Simulation summary

* crystalline Zr3TiN4 on amorphous Al2O3 with 4.5 O/nm² between them: r²SCAN with HSE06 band edges (remark: a learned potential made the glass; doubtful) p-type Schottky barrier 3.474 eV